{"compound": "bismuth antimonide", "space_group": "R3m", "method": "r2SCAN+rVV10", "energy barrier for interlayer sliding [meV/Å^2]": 13.17, "interlayer sliding barrier (at the harder gap if there are two) [meV/Å^2]": 13.17}
{"compound": "GeO2", "space_group": "Cc", "method": "r²SCAN", "Fröhlich polaron constant α of conduction electrons": 1.91, "electron polaron binding energy Ep [meV]": 130, "electron polaron mass [m_0]": 0.69, "effective LO phonon energy ħω_LO [meV]": 66}